Simulation summary

compound  symmetry  theory  R(450 nm) [%]  R(550 nm) [%]  R(633 nm) [%]  R(650 nm) [%]
GaCuMg  Imma  DFT-r2SCAN  70  73  75  75
InCu₉Mg₂  R-3m  DFT-r2SCAN  61  69  78  80
Ga₂RuNiSr  I-4m2  DFT-r2SCAN  48  52  54  55
Rh₂MnHf₃  P4/mmm  DFT-r2SCAN  47  47  48  48
HfScPSe  R3m  DFT-r2SCAN  32  36  47  49
Al₅Pt₃Sr  Cmcm  DFT-r2SCAN  40  59  70  70
Pd₅RhMg₆  Cmmm  DFT-r2SCAN  56  62  65  65
Al₆Ga₁₂W  R-3  DFT-r2SCAN  69  70  72  72
RhNi₂Te₄  P-1  DFT-r2SCAN  48  51  53  53
RhBa₃C₄  C2/m  DFT-r2SCAN  31  35  35  34
PuGa4  Imma  DFT-r2SCAN  67  67  67  67
GaZn₁₆Y₂  R3m  DFT-r2SCAN  69  62  60  60